Within r2SCAN meta-GGA, InSn₄Bi (C2/m) is found to have a volume-normalised absorption cross-section of a small spherical particle in water over 400–700 nm of 6.2 μm²/μm³ and a volume-normalised absorption cross-section of a small spherical particle in water over 700–1350 nm of 2.1 μm²/μm³.
Within r2SCAN-L, Ru₂GaAlGe (I4₁/amd) is found to have an enthalpy of formation of -0.41 eV atom⁻¹.
Within r2SCAN meta-GGA, Sc₂WCo₅B₂ (P4/mbm) is found to have a net spin moment of 0.31 Bohr magnetons per atom.
Within r2SCAN meta-GGA, TaNbW (Cmcm) is found to have a total DOS at the Fermi energy calculated with SOC of 0.94 per eV per atom and a cohesive energy per atom with spin-orbit coupling (SOC) of 7.20 eV atom⁻¹.
Within r2SCAN meta-GGA, FeCo₂InC (P4/mmm) is found to have an enthalpy of formation of 0.13 eV atom⁻¹.
Within r2SCAN meta-GGA, CaCu₂Ga₃ (P6/mmm) is found to have a copper 3d occupation number per atom of 9.7, a centroid of the occupied Cu 3d PDOS (EF = 0) of -3.59 eV, a gallium 4s occupation number per atom of 1.1, a centroid of the occupied Ga 4s PDOS (EF = 0) of -6.95 eV, a gallium 4p occupation number per atom of 2.7 and a centroid of the occupied Ga 4p PDOS (EF = 0) of -3.52 eV.
Mg₃Ag₂(001) (I4/mmm) was studied in r2SCAN meta-GGA, where its work function φ equals 3.36 eV.
Ibam Ba2ZnBi2(010) on Pm-3m KHgF3(100) was studied in r2SCAN+rVV10, where its W_sep equals 2.63 J/m^2, its shortest interatomic distance across the interface equals 2.42 angstrom and its interface dipole Δ equals -1.29 eV.
Neutral antisite Sn on the Pt sublattice (site 4 of 4) in Pt₉ZnSn₂ (P4/mmm) (24-atom cell, from the pure elements) was studied in r2SCAN meta-GGA, where its ΔEf equals -0.17 eV.
Within r2SCAN+U, RbNa7Co2O6 (C2/m) is found to have a shear modulus μ of 22.0 GPa, an E of 57.7 GPa, a negative ratio of transverse to axial strain of 0.31, a D_calc of 3.06 g/cm3, a bulk modulus of elasticity of 50.6 GPa and a Ranganathan–Ostoja-Starzewski anisotropy index of 0.96.
Within r2SCAN+rVV10, Imm2 Cu2SnTe3(010) on Pm-3m PrMg(100) is found to have a W_sep of 2.38 J/m^2, a shortest interatomic distance across the interface of 2.65 angstrom and a contact potential difference of 1.99 eV.
ScNiRhPd (Pmmm) was studied in r2SCAN meta-GGA, where its mean atoms-in-molecules (AIM) charge on Sc equals 1.59 e, its mean atoms-in-molecules (AIM) charge on Ni equals -0.14 e, its mean atoms-in-molecules (AIM) charge on Rh equals -0.74 e and its mean atoms-in-molecules (AIM) charge on Pd equals -0.71 e.